Computed values

Li3Pd2Bi2 in R3m was studied in DFT (r2SCAN), where its unit-cell volume (hexagonal axes, 21 atoms) equals 397.3 Å³.
tetragonal NbMn$_{2}$Fe in P4/mmm was studied in DFT-PBEsol, where its unit cell volume (Z = 1) equals 49.61 Å³.
Within vdW-DF, orthorhombic W$_{2}$Ta$_{2}$Si$_{3}$Ge in Pmm2 (remark: doubtful: it relaxed to a cell whose proportions differ from the given one's by over 8%) is found to have a cell volume of 131.2 Å³ and a number of formula units Z of 1.
Within SOGGA, orthorhombic WTa$_{2}$Mo$_{3}$ in Cmm2 is found to have a cell volume (12 atoms) of 192.2 Å³ and a volume per atom of 16.02 Å³.
Within DFT-PBEsol, MgCdZnS3 in P63mc is found to have a cell volume (Z = 2) of 265.4 Å³ and a volume per atom of 22.11 Å³.
Within DFT-PBEsol, Zn2SnGeP4 in I-4 is found to have a conventional cell volume (16 atoms) of 335.5 Å³.
Within r2SCAN+rVV10, hexagonal Ni$_{2}$BiTe in P$\bar{6}$m2 is found to have a unit cell volume (Z = 1) of 73.76 Å³.
cubic Cu$_{7}$In in Fm$\bar{3}$m was studied in DFT-PBEsol, where its unit-cell volume equals 400.5 Å³ and its number of formula units Z equals 4.
cubic NaTaF$_{6}$ in Fm$\bar{3}$m was studied in DFT-PBEsol, where its conventional cell volume equals 600.2 Å³ and its number of atoms in the cell equals 32.
Within rVV10, chalcostibite CuSbS$_{2}$ in Pnma is found to have a unit-cell volume (Z = 4) of 349.2 Å³.
Within r2SCAN+U, RbVF3 in P63/mmc is found to have a unit cell volume (20 atoms) of 309.2 Å³.
rhombohedral GeSb$_{2}$Se$_{2}$Te$_{2}$ in R3m was studied in rVV10, where its cell volume (hexagonal axes, 21 atoms) equals 629.8 Å³ and its volume per atom equals 29.99 Å³.
monoclinic Co$_{2}$GeSi in P2$_{1}$ was studied in DFT-PBEsol, where its unit cell volume (8 atoms) equals 89.80 Å³.
tetragonal Ti$_{6}$ZnAl in P4/mmm was studied in DFT (r2SCAN), where its cell volume equals 131.0 Å³, its number of formula units Z equals 1 and its volume per atom equals 16.37 Å³.
cubic Ag$_{2}$Mn$_{2}$OF$_{6}$ in Fd$\bar{3}$m was studied in PBE+U, where its cell volume (88 atoms) equals 1221 Å³ and its volume per atom equals 13.88 Å³.
Within hybrid DFT (HSE06), triclinic La$_{4}$Lu$_{3}$ScO$_{12}$ in P$\bar{1}$ is found to have a volume of the conventional unit cell (20 atoms) of 286.5 Å³.
hexagonal Pd$_{2}$SbPo in P$\bar{6}$m2 was studied in r2SCAN+rVV10, where its unit cell volume equals 87.44 Å³ and its number of atoms in the cell equals 4.
tetragonal ScPtCu$_{2}$ in P4/mmm was studied in r2SCAN-L, where its unit cell volume (Z = 1) equals 59.74 Å³ and its volume per atom equals 14.93 Å³.
cubic Cd$_{2}$Zn$_{2}$SF$_{6}$ in Fd$\bar{3}$m was studied in DFT (r2SCAN), where its unit cell volume (Z = 8) equals 1239 Å³.
Ta2MoWSe8 in Pm was studied in r2SCAN+D3(BJ), where its cell volume V equals 254.7 Å³ and its number of formula units Z equals 1.
Within DFT (r2SCAN), AgBiO2 in P21/m is found to have a cell volume V (8 atoms) of 143.4 Å³.
Within MACE-MPA-0 (machine-learned potential), orthorhombic LiMgLa$_{2}$Rh$_{2}$Si$_{4}$ in C222 is found to have a volume of the unit cell of 369.5 Å³ and a number of atoms in the cell of 20.
Within DFT (LDA), cubic K$_{2}$NaIrH$_{6}$ in Fm$\bar{3}$m is found to have a unit cell volume of 484.6 Å³ and a number of formula units Z of 4.
monoclinic Ag$_{2}$In$_{2}$Se$_{3}$S in Pm was studied in DFT (r2SCAN), where its volume of the conventional unit cell equals 220.0 Å³, its number of atoms in the cell equals 8 and its volume per atom equals 27.50 Å³.